Simulation summary

Q: What does r²SCAN+rVV10 shifted to the HSE06 gap give for KLiTlCl3 (P21/m)?
A: The 589 nm refractive index along an indicatrix axis inclined at 26° to a is 1.74, the n (E ∥ b, λ = 589 nm) is 1.75 and the n (λ = 589 nm, E at 28° to c) is 1.78.

Q: What does DFT-r2SCAN give for Y2V4Ga3C3 (C2/c)?
A: The Fermi-level DOS projected onto Y 4d orbitals (per eV per Y atom) is 0.60, the Fermi-level DOS projected onto V 3d orbitals (per eV per V atom) is 1.18, the Fermi-level DOS projected onto Ga 4s orbitals (per eV per Ga atom) is 0.036, the Fermi-level DOS projected onto Ga 4p orbitals (per eV per Ga atom) is 0.18 and the Fermi-level DOS projected onto C 2p orbitals (per eV per C atom) is 0.066.

Q: What does DFT-r2SCAN give for ScTa4B6 (Cmmm)?
A: The plasma frequency ωp is 3.73 eV, the RMS Fermi velocity is 5.88 ×10⁵ m/s, the bulk resistivity × electron mean free path is 22.0 ×10⁻¹⁶ Ω m², the lowest Drude plasma frequency is 2.88 eV, the largest principal value of ωp is 4.80 eV and the product of bulk resistivity and mean free path (ρ0λ) along the optimal axis is 14.0 ×10⁻¹⁶ Ω m².

Task: estimate the r²SCAN shifted to the HSE06 gap result for SrCuN (C2/c).
Answer: zero-frequency electronic refractive index 2.73, optical permittivity ε_opt 7.44, real part of the complex refractive index at 589 nm 3.21, birefringence Δn at long wavelengths 0.382, birefringence Δn at 589 nm 0.333 and lowest photon energy with direct absorption coefficient α_dir ≥ 1 μm⁻¹ 1.39 eV